Sc3In2N5 [C2/m] was studied in PET-OMat-S (machine-learned potential), where its cell volume (20 atoms) equals 242.5 Å³.
Zr3Pt3Sb4 [I-43d] was studied in r²SCAN, where its cell volume (40 atoms) equals 844.0 Å³.
FeB2 [Pnma] was studied in r2SCAN+rVV10, where its cell volume equals 84.60 Å³ and its number of formula units Z equals 4.
orthorhombic lithium manganese(III) oxide was studied in r2SCAN+U, where its cell volume (8 atoms) equals 73.68 Å³.
SnGeSSe [R3m] was studied in r²SCAN, where its cell volume (hexagonal axes) equals 296.4 Å³ and its number of formula units Z equals 3.
Within r2SCAN+rVV10, Rb2AgVSe4 [Fddd] is found to have a cell volume (64 atoms) of 1937 Å³.
Within PBE+D3(BJ), TiSnS3Te [P3m1] is found to have a cell volume (6 atoms) of 134.7 Å³.
Within SevenNet-l3i5 (machine-learned potential), uranium antimonide [Fm-3m] is found to have a cell volume (Z = 4) of 238.4 Å³.
BaPtWO6 [P312] was studied in LDA, where its cell volume (Z = 1) equals 133.5 Å³.
C7H8O5 [C2/c] was studied in r2SCAN+rVV10, where its cell volume (Z = 4) equals 690.4 Å³ and its volume per atom equals 8.630 Å³.
SnGe3S8 [C2] was studied in r²SCAN, where its cell volume equals 609.7 Å³ and its number of atoms in the cell equals 24.
Within HSE06, LaCuO2 [C2/m] is found to have a cell volume of 144.8 Å³, a number of formula units Z of 2 and a volume per atom of 18.10 Å³.